Simulation summary

Q: What does r2SCAN give for Zr2Si [Pnma] (+1.2% biaxial strain in the (001) plane)?
A: The near-Fermi-level density of states (DOS, window half-width ≈ 0.4 eV) is 0.842 states/eV per atom, the energy relative to the unstrained structure is 3.137 meV atom⁻¹ and the mean in-plane stress (negative in compression) is 2.219 GPa.

Q: What does WC give for delta-Ni2Al3?
A: The near-Fermi-level density of states (DOS, window half-width ≈ 0.4 eV) is 0.283 states/eV per atom.

Q: What does TASK give for CoPt4Ni3Si4 [Pm, #6] (+3% isotropic strain within the (001) plane)?
A: The near-Fermi-level density of states (DOS, window half-width ≈ 0.4 eV) is 0.310 states/eV per atom.

Q: What does HLE17 give for Zr3C2 [R-3m, #166]?
A: The near-Fermi-level density of states (DOS, window half-width ≈ 0.4 eV) is 0.602 states/eV per atom.

Q: What does r²SCAN+SOC give for an Ag-on-Zn substitution in Y2Pd4ZnSi3 [P-4m2, #115] (on 1 of 4 sublattice sites)?
A: The near-Fermi-level density of states (DOS, window half-width ≈ 0.4 eV) is 0.516 states/eV per atom.

Task: estimate the LDA result for WTiCo8Al2 [P3m1, #156].
Answer: near-Fermi-level density of states (DOS, window half-width ≈ 0.4 eV) 1.296 states/eV per atom, spin polarisation near the Fermi level -4.64 % and largest local magnetic moment (spin contribution) 0.485 μB

Q: What does r²SCAN+SOC give for Cu substituting for Ni in BaCaNi2Si2 [P4mm] (1 in 8)?
A: The near-Fermi-level density of states (DOS, window half-width ≈ 0.4 eV) is 0.641 states/eV per atom.

Task: estimate the LDA result for Sc4Ir [P-1, #2].
Answer: near-Fermi-level density of states (DOS, window half-width ≈ 0.4 eV) 1.163 states/eV per atom

Q: What does optB88-vdW give for an Au-on-Si substitution (site 2 of 3) in pentaniobium trisilicide [Fmmm, #69] (on 1 of 12 sublattice sites)?
A: The near-Fermi-level density of states (DOS, window half-width ≈ 0.4 eV) is 0.415 states/eV per atom.

Task: estimate the PBEsol result for Bi2Sn3Sb6 [R3m].
Answer: near-Fermi-level density of states (DOS, window half-width ≈ 0.4 eV) 0.405 states/eV per atom

Task: estimate the PBEsol result for a neutral O monovacancy in Ti6NO [P-31c, #163] (periodic cell with 64 atoms).
Answer: near-Fermi-level density of states (DOS, window half-width ≈ 0.4 eV) 0.764 states/eV per atom

Task: estimate the HSE06 result for P substituting for Se in Y6Te3Se2 [C2/m] (1 in 6).
Answer: near-Fermi-level density of states (DOS, window half-width ≈ 0.4 eV) 0.463 states/eV per atom

Q: What does r2SCAN give for Co5Ni2Ga [Amm2]?
A: The near-Fermi-level density of states (DOS, window half-width ≈ 0.4 eV) is 0.789 states/eV per atom, the spin polarisation near the Fermi level is -60.50 % and the largest local magnetic moment (spin contribution) is 1.978 μB.

Q: What does HSE06 give for a neutral Ru vacancy (site 2 of 3) in Ru5CoAl6 [P4/mmm] (24-atom cell)?
A: The near-Fermi-level density of states (DOS, window half-width ≈ 0.4 eV) is 0.489 states/eV per atom.

Q: What does MN12-SX give for Pd3Sb2S2 [I213, #199]?
A: The near-Fermi-level density of states (DOS, window half-width ≈ 0.4 eV) is 0.198 states/eV per atom.

Task: estimate the PBEsol result for IrNi2InB [P4/mmm].
Answer: near-Fermi-level density of states (DOS, window half-width ≈ 0.4 eV) 0.468 states/eV per atom

Q: What does PBEsol give for a S-on-N substitution in Nb2CN [Imm2, #44] (S doping level: 25%)?
A: The near-Fermi-level density of states (DOS, window half-width ≈ 0.4 eV) is 0.454 states/eV per atom.

Task: estimate the PBEsol result for C substituting for As (site 1 of 2) in Nb4AsP3 [Cm] (1 in 4) (remark: doubtful: the average over energy may be far from the value at the Fermi level itself, and can even change the other way).
Answer: near-Fermi-level density of states (DOS, window half-width ≈ 0.4 eV) 0.361 states/eV per atom

Q: What does rVV10 give for Heusler Co2MnGa [Fm-3m]?
A: The near-Fermi-level density of states (DOS, window half-width ≈ 0.4 eV) is 0.686 states/eV per atom, the spin polarisation near the Fermi level is 60.75 % and the largest local magnetic moment (spin contribution) is 2.598 μB.
Measurements on Co2MnGa (Fm-3m) find an ordered moment of 3 μB (L21, for Mn).

Q: What does HSE06 give for Ag4AuSn [C2, #5]?
A: The near-Fermi-level density of states (DOS, window half-width ≈ 0.4 eV) is 0.227 states/eV per atom.

Task: estimate the LDA result for LaCuAl3 [Fmm2].
Answer: near-Fermi-level density of states (DOS, window half-width ≈ 0.4 eV) 0.272 states/eV per atom

Q: What does r2SCAN give for a Hf-on-Y substitution in Y2PdGa7 [C222, #21] (on 1 of 6 sublattice sites)?
A: The near-Fermi-level density of states (DOS, window half-width ≈ 0.4 eV) is 0.304 states/eV per atom.

Task: estimate the r²SCAN+SOC result for a neutral Au monovacancy (11-fold site) in Au7Ag2In2 [C2/m, #12] (periodic cell with 33 atoms).
Answer: near-Fermi-level density of states (DOS, window half-width ≈ 0.4 eV) 0.305 states/eV per atom

Task: estimate the MVS result for CoNi3Cu2 [P-3m1, #164].
Answer: near-Fermi-level density of states (DOS, window half-width ≈ 0.4 eV) 1.007 states/eV per atom, spin polarisation near the Fermi level -70.99 % and largest local magnetic moment (spin contribution) 2.008 μB